Task: estimate the r2SCAN meta-GGA result for I3Li2Rb (Pmn21, no. 31).
Answer: high-frequency dielectric constant ε$_∞$ (r2SCAN) 2.90

Task: estimate the r2SCAN meta-GGA result for Cs(H2SeO3)(HSeO3) (P1).
Answer: high-frequency dielectric constant ε$_∞$ (r2SCAN) 2.95

Task: estimate the r2SCAN meta-GGA result for Ba$_3$TiO$_5$ (No. 140).
Answer: high-frequency dielectric constant ε$_∞$ (r2SCAN) 3.90

Task: estimate the r2SCAN meta-GGA result for NaZn2GaTe4 (I-42m).
Answer: high-frequency dielectric constant ε$_∞$ (r2SCAN) 7.19

Task: estimate the r2SCAN meta-GGA result for LiSb$_3$O$_8$ (No. 14).
Answer: high-frequency dielectric constant ε$_∞$ (r2SCAN) 3.97

Q: What does r2SCAN meta-GGA give for LuHO (lutetium oxyhydride) (No. 62)?
A: The high-frequency dielectric constant ε$_∞$ (r2SCAN) is 4.62.

Q: What does r2SCAN meta-GGA give for Li$_2$Mg$_2$Ge$_5$O$_{13}$ (No. 2)?
A: The high-frequency dielectric constant ε$_∞$ (r2SCAN) is 2.87.

Task: estimate the r2SCAN meta-GGA result for GaAlS$_2$ (No. 160).
Answer: high-frequency dielectric constant ε$_∞$ (r2SCAN) 5.62

Task: estimate the r2SCAN meta-GGA result for CdBeSe$_2$ (No. 122).
Answer: high-frequency dielectric constant ε$_∞$ (r2SCAN) 6.15

Task: estimate the r2SCAN meta-GGA result for C-type lutetium pyrosilicate.
Answer: high-frequency dielectric constant ε$_∞$ (r2SCAN) 3.10

Task: estimate the r2SCAN meta-GGA result for Sc$_2$TiO$_5$ (No. 62).
Answer: high-frequency dielectric constant ε$_∞$ (r2SCAN) 4.99

Task: estimate the r2SCAN meta-GGA result for CaAlF$_5$ (calcium pentafluoroaluminate) (No. 14).
Answer: high-frequency dielectric constant ε$_∞$ (r2SCAN) 1.97

Q: What does r2SCAN meta-GGA give for Na$_2$PtO$_2$ (No. 71)?
A: The high-frequency dielectric constant ε$_∞$ (r2SCAN) is 4.15.

Q: What does r2SCAN meta-GGA give for Ca2SnS4 (P-1)?
A: The high-frequency dielectric constant ε$_∞$ (r2SCAN) is 8.32.

Q: What does r2SCAN meta-GGA give for GaNaTe2 (I4/mcm, no. 140)?
A: The high-frequency dielectric constant ε$_∞$ (r2SCAN) is 8.06.

Q: What does r2SCAN meta-GGA give for RbBaSnNbO$_6$ (No. 186)?
A: The high-frequency dielectric constant ε$_∞$ (r2SCAN) is 4.10.